Computed values

Heusler GaNi2Ta; DFT (PBEsol); volume of the unit cell 206.0 Å³; number of formula units Z 4
Hg2STe [R-3m]; DFT (PBE); unit cell volume (hexagonal axes) 291.5 Å³; number of atoms in the cell 12; volume per atom 24.29 Å³